Computed values

With DFT-PBE, we obtain for orthorhombic B2Mo2Ni a crystal density of 8.72 g cm⁻³, a signed distance to the hull of all other phases (positive above) of -21 meV atom⁻¹, a cohesive energy of 6.47 eV atom⁻¹ and a Fermi-level density of states of 0.39 per eV per atom. In the lab, it shows a density of 8.4 g/cm³.
With r2SCAN, we obtain for Ge, doped with 10^20.5 cm⁻³ Ga, grown at 900 °C a log₁₀(p/cm⁻³) of 20.50.
With DFT-HSE06, we obtain for the cesium lanthanum oxide CsLa3O5 (R3m) a calculated minimum direct energy gap of 4.19 eV.
Calculations on the cesium nickel phosphide Cs2NiP2 (Cmcm) with DFT-r2SCAN yield a mean atomic volume of 30.1 Å^3/atom.
Calculations on La3Lu (Pm-3m) with PBEsol, quasi-harmonic to first order yield an orientationally averaged linear TEC α at T = 300 K (GGA-PBEsol) of 9.3 ×10⁻⁶ K⁻¹, an average α_L (PBEsol, 300–1000 K) of 10.0 ×10⁻⁶ K⁻¹, a PBEsol Grüneisen parameter γ at 300 K of 0.70 and a PBEsol temperature derivative of pressure at constant volume at 300 K of 0.91 MPa/K.
Calculations on LiGaN (P-3m1) with DFT-HSE06 yield a calculated minimum direct energy gap of 2.85 eV and a crystal density of 4.74 g cm⁻³.
Calculations on ClIPd (Pca2_1) with r2SCAN+rVV10 yield a crystal density of 5.57 g cm⁻³ and a cohesive energy of 2.87 eV atom⁻¹.
Calculations on the barium titanium rhenium oxide Ba2TiReO6 (P4/mmm) with r2SCAN+U yield a signed distance to the hull of all other phases (positive above) of 0 meV atom⁻¹.
With r2SCAN, we obtain for Ge with 10% Si, doped with 10^19.5 cm⁻³ Ga, grown at 600 °C a log₁₀(p/cm⁻³) of 19.50 and a supersaturation of the dopant of -0.582 eV.
Calculations on BeCs2O4Si (Cmc2_1) with DFT-HSE06 yield a calculated minimum direct energy gap of 6.20 eV.
Calculations on intermetallic Ta2Co (I4/mcm) with DFT-PBE yield a crystal density of 14.96 g cm⁻³, a signed distance to the hull of all other phases (positive above) of -67 meV atom⁻¹, a cohesive energy of 7.35 eV atom⁻¹ and a Fermi-level density of states of 0.82 per eV per atom.
Calculations on PbTeI6 (R3) (gap: HSE06, wavelength: 589, thickness: 500) with PBE with spin-orbit coupling, by independent particles and with the shift to HSE06's gap yield a high-frequency dielectric constant in the independent-particle approximation with spin-orbit coupling of 9.39.
With r2SCAN+rVV10, we obtain for MoO3-II a low-frequency dielectric constant of 15.6. When MoO3 (phase not stated) is measured, the static permittivity is 12 (77 K, at 10 kHz).
Calculations on InCu2Sn (P-6m2) with DFT-PBEsol yield an E_form of -0.02 eV atom⁻¹.
With DFT-r2SCAN, we obtain for D022 Al3Ti a mean atomic volume of 15.6 Å^3/atom.
With revPBE, we obtain for the scandium carbide ScC2 (P6/mmm) an E_form of 0.39 eV atom⁻¹.
With DFT-PBE, we obtain for the terbium platinum germanide TbPt2Ge (Pnma) a crystal density of 13.83 g cm⁻³, a signed distance to the hull of all other phases (positive above) of -39 meV atom⁻¹ and a Fermi-level density of states of 0.35 per eV per atom.
With DFT-PBEsol, we obtain for Zr3Al (Pm-3m) an E_form of -0.32 eV atom⁻¹.
Calculations on Li2BaGe2 (I4/mmm) with anisotropic Eliashberg theory in PBEsol yield a superconducting transition temperature from anisotropic Eliashberg theory of 1.6 K.
With DFT-r2SCAN, we obtain for the potassium titanium tantalum oxide K4Ti2Ta2O11 (R-3m) a total magnetic moment per atom of 0.00 μ_B/atom.
With DFT-r2SCAN, we obtain for intermetallic FeIr8 (I4/mmm) an E_form of -0.03 eV atom⁻¹.
With DFT-r2SCAN, we obtain for intermetallic ThAu2Al2 (P4/nmm) a crystal density of 11.22 g cm⁻³, a signed distance to the hull of all other phases (positive above) of -78 meV atom⁻¹, a cohesive energy of 4.77 eV atom⁻¹ and a Fermi-level density of states of 0.36 per eV per atom.
Calculations on LiBaPo3 (Cmcm) with r2SCAN+rVV10 yield an E_form of -1.04 eV atom⁻¹.
Calculations on intermetallic HfRh2Zn (Fm-3m) with DFT-r2SCAN yield a crystal density of 12.37 g cm⁻³, a signed distance to the hull of all other phases (positive above) of -88 meV atom⁻¹, a cohesive energy of 5.58 eV atom⁻¹ and a Fermi-level density of states of 0.15 per eV per atom.